We ran r2SCAN on Mg3AlB8 [P6/mmm] and found that its resistivity ρ at 300 K is 5.6 μΩ-cm.

When Sc₃N [No. 167] is calculated with PBEsol, the resistivity ρ at 300 K is 87.4 μΩ-cm.

We ran PBEsol on Y3Cu2Ag [P4/mmm] (on the lattice of Y3Au2Ag) and found that its resistivity ρ at 300 K is 27.5 μΩ-cm.

We ran r2SCAN on Ni₂GeSi [No. 31] and found that its resistivity ρ at 300 K is 11.0 μΩ-cm.

We ran PBEsol on Ti₆BSb₂ [No. 189] (remark: doubtful) and found that its resistivity ρ at 300 K is 54.8 μΩ-cm.

We ran r2SCAN on Ni2Si [P-62m] and found that its resistivity ρ at 300 K is 14.0 μΩ-cm. In experiments on Ni2Si (orthorhombic, Pnma), the resistivity is 25 μΩ cm (approximate).

When Zr₆PtSb₂ [No. 189] is calculated with r2SCAN, the resistivity ρ at 300 K is 48.0 μΩ-cm.

When Zr₃Rh₂PdZn₃ [No. 189] is calculated with r2SCAN, the resistivity ρ at 300 K is 68.0 μΩ-cm.

We ran r2SCAN on Sc5Ge3 [P63/mcm] and found that its resistivity ρ at 300 K is 87.0 μΩ-cm.

When Zr₂SbS [No. 160] is calculated with PBEsol, the resistivity ρ at 300 K is 30.2 μΩ-cm.

We ran r2SCAN on Pt₂PdIn [No. 123] and found that its resistivity ρ at 300 K is 19.0 μΩ-cm.

When Sc₂MgIr₄Ga [No. 123] is calculated with PBEsol with spin–orbit coupling, the resistivity ρ at 300 K is 8.3 μΩ-cm.

When BaPd₃Zn₂ [No. 191] is calculated with r2SCAN, the resistivity ρ at 300 K is 9.9 μΩ-cm.

We ran r2SCAN on Mn5Si3-type Zr₅Si₃ [No. 193] and found that its resistivity ρ at 300 K is 39.0 μΩ-cm.

We ran PBEsol on MgPd₅Al₄ [No. 123] and found that its resistivity ρ at 300 K is 8.5 μΩ-cm.